DFT results

Nb3HfN4 (R-3m, rhombohedral)
functional: PET-MAD-S 1.6 (machine-learned potential)
unit cell volume (hexagonal axes): 264.3 Å³
number of atoms in the cell: 24
volume per atom: 11.01 Å³

γ-CsPbI3 (Pnma)
functional: r2SCAN+rVV10
unit cell volume (Z = 4): 888.3 Å³

ZnBr3Cl (P21/m, monoclinic)
functional: r2SCAN+rVV10
unit cell volume (Z = 2): 279.7 Å³

PuK2Cl6 (C2/m, monoclinic)
functional: DFT (PBEsol)
unit cell volume: 534.8 Å³
number of atoms in the cell: 18